Calculated properties

| Crystal | Theory | Remark | Static dielectric constant |
|---|---|---|---|
| amorphous silicon aluminum oxynitride (Si0.76Al0.24O0.387N0.995) | r2SCAN | a learned potential made the glass | 8.414 |